Simulation summary

PET-OMAD-S+D3(BJ) (machine-learned potential) gives CsCl-type CsBr (space group Pm-3m) a cell volume V of 71.06 Å³ and a number of atoms in the cell of 2.

MACE-MPA-0+D3(BJ) (machine-learned potential) gives matlockite-type bismuthyl iodide a cell volume V of 143.9 Å³ and a number of atoms in the cell of 6.

PBE gives monoclinic Fe2CoCu (space group P2/m) a cell volume V of 46.37 Å³ and a number of formula units Z of 1.

SCAN+rVV10 gives tetragonal Sc5RuAu4 (space group P4/mmm) a cell volume V (10 atoms) of 181.9 Å³.